half-Heusler NiTiSb was studied in r²SCAN+rVV10, where its ρ equals 7.42 g/cm3, its energy above the convex hull of competing phases equals 47 meV per atom, its cohesive energy (E<sub>coh</sub>) equals 4.77 eV per atom and its electronic DOS g(E<sub>F</sub>) equals 0.74 per eV per atom.
SnMgO<sub>3</sub> in R3c, rhombohedral was studied in r2SCAN meta-GGA, where its ρ equals 5.71 g/cm3, its energy above the convex hull of competing phases equals 5 meV per atom and its cohesive energy (E<sub>coh</sub>) equals 4.99 eV per atom.
non-crystalline Zr<sub>18.3</sub>Hf<sub>8.7</sub>Si<sub>6.3</sub>O<sub>66.7</sub> was studied in r²SCAN+rVV10 (remark: a learned potential made the glass), where its mass density equals 5.840 g/cm3, its Young's modulus equals 124.783 GPa, its average coordination number of the cations equals 5.855, its average bond distance equals 2.056 Å and its per-atom formation energy equals -3.524 eV per atom.
Sc<sub>4</sub>C<sub>2</sub>S in R-3m, rhombohedral was studied in r2SCAN meta-GGA, where its ρ equals 3.40 g/cm3, its energy above the convex hull of competing phases equals 9 meV per atom, its cohesive energy (E<sub>coh</sub>) equals 6.04 eV per atom and its electronic DOS g(E<sub>F</sub>) equals 0.23 per eV per atom.
AgScSiSe4 in I-4 was studied in r2SCAN meta-GGA, where its ρ equals 4.510 g/cm3, its average nearest-neighbor distance equals 2.385 Å, its cell parameter a equals 5.779 Å, its unit-cell parameter c equals 10.95 Å and its average of the 4 shortest interatomic distances from the Sc site equals 2.594 Å.
Within r2SCAN meta-GGA, melilite-type MgBa<sub>2</sub>Ge<sub>2</sub>O<sub>7</sub> is found to have a ρ of 4.72 g/cm3, an energy above the convex hull of competing phases of -17 meV per atom and a cohesive energy (E<sub>coh</sub>) of 5.39 eV per atom.
Within r2SCAN meta-GGA, HfGeO4 in Cmmm is found to have a ρ of 8.002 g/cm3, an average nearest-neighbor distance of 1.932 Å, a cell parameter a of 6.486 Å, a b lattice parameter of 6.623 Å, a unit-cell parameter c of 3.044 Å and an average of the 6 shortest interatomic distances from the Hf site of 2.058 Å.
Within r2SCAN meta-GGA, Al7Si8 in P2/m (no spin) is found to have a ρ of 2.44 g/cm3, a cohesive energy (E<sub>coh</sub>) of 4.07 eV per atom and an electronic DOS g(E<sub>F</sub>) of 0.207 per eV per atom.
Within r²SCAN+rVV10, amorphous Ge18Sb6Te76 (remark: a learned potential made the glass) is found to have a mass density of 5.534 g/cm3, a Young's modulus of 18.816 GPa, an average number of nearest neighbors per atom of 2.553, an average bond distance of 2.748 Å and a per-atom formation energy of 0.068 eV per atom.
Within r²SCAN+rVV10, AlTlSe<sub>2</sub> in I4/mcm, tetragonal is found to have a ρ of 6.25 g/cm3.
La<sub>3</sub>Sb<sub>2</sub>Te in Immm, orthorhombic was studied in r²SCAN+rVV10, where its ρ equals 6.33 g/cm3, its energy above the convex hull of competing phases equals -4 meV per atom, its cohesive energy (E<sub>coh</sub>) equals 5.14 eV per atom and its electronic DOS g(E<sub>F</sub>) equals 0.35 per eV per atom.
Within r2SCAN meta-GGA, Hg<sub>2</sub>Rh<sub>3</sub>Sb in P-3m1, trigonal is found to have a ρ of 13.64 g/cm3, an average nearest-neighbor distance of 2.746 Å, a cell parameter a of 4.558 Å, a unit-cell parameter c of 5.628 Å and an average of the 14 shortest interatomic distances from the Hg site of 2.985 Å.
Within a learned potential, non-crystalline Si–La–Mg–O–N (30.8 at.% Si, 4.1 at.% La, 2.6 at.% Mg, 46.2 at.% O and 16.2 at.% N) is found to have a mass density of 3.042 g/cm3, a number density (ρ<sub>N</sub>) of 74.130 atoms/nm³ and an average coordination number of the cations of 4.348.
BiY<sub>2</sub>Se in P6<sub>3</sub>/mmc, hexagonal was studied in r2SCAN meta-GGA, where its ρ equals 6.85 g/cm3, its cohesive energy (E<sub>coh</sub>) equals 4.74 eV per atom and its electronic DOS g(E<sub>F</sub>) equals 0.469 per eV per atom.
Co2Pt in C2/m was studied in r2SCAN meta-GGA, where its ρ equals 13.7 g/cm3.
ScTa3N6 in P21/m was studied in r2SCAN meta-GGA, where its ρ equals 10.22 g/cm3, its energy above the convex hull of competing phases equals 112 meV per atom and its cohesive energy (E<sub>coh</sub>) equals 7.01 eV per atom.